DFT results

compound  space group  method  result
V6InSi  Pm-3  r²SCAN  mean net atomic charge of V from Bader analysis 0.43 e; mean net atomic charge of In from Bader analysis -1.18 e; mean net atomic charge of Si from Bader analysis -1.41 e
FeInO4  P21/c  r²SCAN  heat of formation -1.36 eV per atom
GaAl2B2As5  R3m  r²SCAN  mean atomic volume 19.1 A^3/atom
ordered RuSn0.5Ge0.5  P4/mmm  r²SCAN  D(EF) with spin-orbit interaction 0.19 per eV per atom